Simulation summary

| Formula | Space group | Case | Theory | Remark | Electronic DOS in a window of about ±0.4 eV centered on the Fermi energy [states/eV per atom] |
|---|---|---|---|---|---|
| Ru$_2$O$_5$ | C2/c, no. 15 | N$_{\mathrm{O}}$ (site 3 of 3), 1-in-20 replacement | HSE12 | doubtful: the cell isn't fully relaxed | 0.191 |
| Zn$_5$Ag$_5$Ca$_2$ | Pmmm, no. 47 | Y$_{\mathrm{Ca}}$ (next to 10 Ag and 8 Zn), 1-in-4 replacement | HSE06 | - | 0.389 |
| BiGa$_2$Pd$_8$ | C2/m, no. 12 | at the lattice parameters of Pd$_8$Si$_2$Bi | PBEsol | - | 0.438 |
| InPdPtY | F$\bar{4}$3m, no. 216 | Cu$_{\mathrm{Pt}}$, 1-in-8 replacement | r2SCAN+SOC | - | 0.461 |
| rock salt indium arsenide | - | Pt$_{\mathrm{In}}$, 1-in-16 replacement | r2SCAN | - | 0.465 |
| CaYIr4 | F-43m | - | vdW-DF-cx | - | 0.804 |